Calculated properties

Cs4SiTe4 (P-43n, cubic) by r²SCAN+rVV10 -> average on-site force constant of Cs 23 N/m, average on-site force constant of Si 175 N/m, average on-site force constant of Te 70 N/m
CuCd2GaSe4 (I-42m) by r²SCAN+rVV10 -> electron density-of-states effective mass 0.081 mₑ, 300 K effective density of conduction-band states NC 5.8e+17 cm⁻³, energy offset of the second conduction band from the first 2.03 eV, hole effective mass mp* 1.1 mₑ, hole DOS effective mass 1.8 mₑ, effective valence band density of states (300 K) 6e+19 cm⁻³